r2SCAN+rVV10 run on Cmcm ZrSi2(010) on P-4m2 Ga2AsP(001) [zincblende (100)] (remark: this method failed a lab check: work of separation) finished: work of separation = 2.11 J/m²
r2SCAN+rVV10 run on Si(111)/Si2N2O(010) interface finished: work of separation = 2.44 J/m², shortest distance across = 1.77 Å, interface dipole = -0.27 eV
r2SCAN+rVV10 run on rhombohedral MoS2(0001)/BeO(0001)A interface finished: work of separation = 0.397 J/m², shortest distance across = 3.02 Å, interface dipole = -0.0431 eV
r2SCAN+rVV10 run on I4/mcm CuAl2(211) on Fm-3m CaF2(111) (remark: this method failed a lab check: work of separation) finished: work of separation = 0.49 J/m²
r2SCAN+rVV10 run on Co2Si(001)/AgAlTe2(110) interface (remark: this method failed a lab check: work of separation) finished: work of separation = 1.73 J/m²
r2SCAN+rVV10 run on Fm-3m CoSi2(110) on Pnma Ir2Si(010) finished: work of separation = 4.48 J/m², shortest distance across = 2.32 Å, contact potential = -0.177 eV
r2SCAN+rVV10 run on SrO2(001)/Si2N2O(110) interface finished: work of separation = 1.64 J/m², shortest distance across = 1.75 Å, interface dipole = -2.50 eV
r2SCAN+rVV10 run on monoclinic HfZrO4(001) [ferroelectric hafnia (100)]/Xe(111) interface finished: work of separation = 0.201 J/m², shortest distance across = 3.54 Å, interface dipole = 0.275 eV
r2SCAN+rVV10 run on Rb2S(111)/BeS(110) interface finished: work of separation = 0.371 J/m², shortest distance across = 2.00 Å, interface dipole = -1.94 eV
r2SCAN+rVV10 run on BiGaO3(001)/Si(110) interface finished: work of separation = 1.64 J/m², shortest distance across = 1.69 Å, interface dipole = -0.182 eV
r2SCAN+rVV10 run on LaInO3(110)/MgAl2C2(0001) interface finished: work of separation = 1.57 J/m², shortest distance across = 1.81 Å, interface dipole = 0.01 eV
r2SCAN+rVV10 run on Cu2O(110)/CuAlTe2(110) interface finished: work of separation = 1.13 J/m², shortest distance across = 1.79 Å, interface dipole = -0.237 eV